Computed values

DD-RSH-CAM run on BaAlNbO5 (C2/c), point defect Nb_Al (remark: further charges may be stable) finished: E(2+/+) - E_VBM = 4.62 eV, E_CBM - E(2+/+) = 1.26 eV
r2SCAN shifted to the HSE06 gap run on titanic sulfate (R3) finished: long-wavelength refractive index = 1.83, optical dielectric constant = 3.34, n at 589 nm = 1.89, optical anisotropy Δn in the long-wavelength limit = 0.001, birefringence at a wavelength of 589 nm = 0.001, Abbe coefficient = 16